Computed values

We ran r²SCAN+rVV10 on ULa₂Cs₂S₆ in C2/m and found that its volume of the conventional unit cell is 748.4 Å³ and its number of formula units Z is 2.